Simulation summary

Formula, Space group, Functional, Result
BaCuSiTe3, Pc, r2SCAN+rVV10, n(Ba 5p) per atom summed over filled states 6.0; Ba 5p-band center vs. VBM (occupied states) -13.27 eV; n(Cu 3d) per atom summed over filled states 9.8; Cu 3d-band center vs. VBM (occupied states) -1.98 eV; n(Si 3p) per atom summed over filled states 2.6; n(Te 5s) per atom summed over filled states 1.8
Li₂MnV(PO₄)₂(OH)₂, No. 2, r2SCAN+U, n(P 3p) per atom summed over filled states 1.0; P 3p-band center vs. VBM (occupied states) -6.51 eV; n(O 2p) per atom summed over filled states 5.1; O 2p-band center vs. VBM (occupied states) -4.32 eV